Simulation summary

compound; space group; method; result
rhombohedral ordered Hg0.5Zn0.5Te; R3m; r2SCAN+rVV10; "volume of the conventional unit cell (hexagonal axes, 12 atoms) 375.8 Å³; volume per atom 31.32 Å³"
tetragonal SrRu2GeP; I4mm; LDA; unit cell volume (Z = 2) 174.7 Å³